Simulation summary

With DFT (PBEsol), we obtain for ordered TiTa0.5Nb2.5 (space group P4_2/mmc) (on the lattice of Ti2TaMo5) a D(E) averaged from about 0.4 eV below to about 0.4 eV above E_F of 1.374 states/eV per atom.
Calculations on WCs2O4 (space group C2/m) with r2SCAN meta-GGA yield an average electron effective mass of 0.52 m₀.
Calculations on VW8 (space group I4/mmm) (+3.6% shear strain between [100] and [001]) with r2SCAN meta-GGA yield a D(E) averaged from about 0.2 eV below to about 0.2 eV above E_F of 0.371 states/eV per atom, an elastic strain energy of 8.587 meV atom⁻¹ and a shear stress of 4.905 GPa.
Calculations on SrPd4P2 (space group P42/mnm) with r2SCAN meta-GGA yield a magnetization M of 0.00 μ_B/atom.
Calculations on PtPS4 (space group P-1) with r2SCAN+rVV10 yield a stiffness coefficient c44 of 11.0 GPa, a stiffness coefficient c55 of 17.4 GPa, a stiffness coefficient c66 of 13.8 GPa, a stiffness coefficient c14 of 9.7 GPa, a stiffness coefficient c15 of -10.2 GPa and a stiffness coefficient c16 of -7.2 GPa.
With r2SCAN meta-GGA, we obtain for ZnY6S4 (space group Cmcm) a DOS at the Fermi level of 0.56 per eV per atom.
Calculations on kröhnkite-type Na2Cd(SO4)2·2H2O with HSE06 hybrid DFT yield a theoretical E_gap of 6.15 eV.
With r2SCAN with spin–orbit coupling, we obtain for Rh5Ni4 (space group I4/mmm) a magnetocrystalline anisotropy energy per unit volume of -0.89 MJ/m³, a MCA energy of -0.070 meV per magnetic atom and a spin magnetization μ₀M of 0.77 T.
Calculations on electrons in Ba3BO7P (space group P6_3mc) with r2SCAN with spin–orbit coupling yield a thermopower at 600 K for a doping level of 1e+18 cm⁻³ of -536 μV/K, a thermopower at 600 K for a doping level of 1e+19 cm⁻³ of -339 μV/K, a thermopower at 600 K for a doping level of 1e+20 cm⁻³ of -154 μV/K and a thermopower at 600 K for a doping level of 1e+21 cm⁻³ of -36 μV/K.
With r2SCAN meta-GGA, we obtain for Os2MgO6 (space group P4_2/mnm) a 5d orbital population per Os atom (occupied states) of 5.3, an occupied Os 5d band centre relative to the VBM of -4.56 eV, a 2p orbital population per O atom (occupied states) of 5.0 and an occupied O 2p band centre relative to the VBM of -4.66 eV.
Calculations on Pb2PdLi2 (space group Fddd) with r2SCAN meta-GGA yield a modulus of the palladium nuclear quadrupole coupling e²Qq/h of 5.47 MHz, a highest NQR transition frequency for Pd of 1.64 MHz, a V_zz at the Pb nucleus of 32.4 ×10²¹ V/m² and an EFG asymmetry (Pb) of 0.84.
Calculations on VInSe2 (space group P-6m2) with OFR2 yield a D(E) averaged from about 0.2 eV below to about 0.2 eV above E_F of 0.544 states/eV per atom and a Fermi velocity averaged over the Fermi surface of 3.473 10⁵ m/s.